Simulation summary

Q: What does r2SCAN+rVV10 give for C16H12CdN6S4 (space group P21/c)?
A: The formation enthalpy is 0.03 eV per atom.

Task: estimate the DFT-HSE06 result for phenacite-type Ge3N4.
Answer: formation enthalpy -0.09 eV per atom
Measurements on Ge3N4 (phase not stated) find a formation enthalpy of -65.3 kJ/mol, or -0.0967 eV/atom (298 K).

Q: What does r2SCAN+U give for CaLa2CrO6 (space group No. 2)?
A: The formation enthalpy is -3.20 eV per atom.

Q: What does DFT-r2SCAN give for BaAg6As2 (space group No. 123)?
A: The formation enthalpy is -0.31 eV per atom.

Task: estimate the DFT-r2SCAN result for VFe14Ga (space group No. 65).
Answer: formation enthalpy -0.06 eV per atom

Task: estimate the DFT-r2SCAN result for ThAu2Sn (space group No. 194).
Answer: formation enthalpy -0.71 eV per atom

Q: What does r2SCAN+rVV10 give for Sr8AsN4 (space group C2/m)?
A: The formation enthalpy is -0.83 eV per atom.

Q: What does DFT-HSE06 give for YHfIr2Al (space group No. 119)?
A: The formation enthalpy is -0.98 eV per atom.

Task: estimate the DFT-r2SCAN result for LaBN2 (space group No. 167).
Answer: formation enthalpy -1.55 eV per atom

Q: What does AM05 give for CrFe5Al4 (space group No. 123) (remark: doubtful: it includes the strain energy of another functional's geometry)?
A: The formation enthalpy is -0.30 eV per atom.

Task: estimate the MACE-MPA-0+D3(BJ) (machine-learned potential) result for ordered Ba0.5Ca0.5Se (space group No. 194).
Answer: formation enthalpy -2.05 eV per atom

Task: estimate the DFT-r2SCAN result for YGa5Al (space group No. 123).
Answer: formation enthalpy -0.25 eV per atom

Q: What does DFT-r2SCAN give for Ca2(SO4)(OH)2 (space group No. 15)?
A: The formation enthalpy is -2.21 eV per atom.

Task: estimate the DFT-PBEsol result for Zr2MoAu (space group No. 225).
Answer: formation enthalpy -0.29 eV per atom

Q: What does DFT-r2SCAN give for Mg2Pd2Au7 (space group No. 71)?
A: The formation enthalpy is -0.31 eV per atom.

Task: estimate the DFT-r2SCAN result for La4Ni2Ga5 (space group No. 10).
Answer: formation enthalpy -0.52 eV per atom